First-principles data

crystal, space group, method, unit cell volume (Z = 4) [Å³]
Rb₂PbHfS₄, "C2/c, No. 15", r²SCAN+rVV10, 848.6